Calculated properties

FrHgSb (P63/mmc) / r²SCAN+rVV10 / total magnetic moment per formula unit: 0.00 μB
Cu2GeS3TeZn (Cm, #8) / HSE06 / M_tot: 0.00 μB per formula unit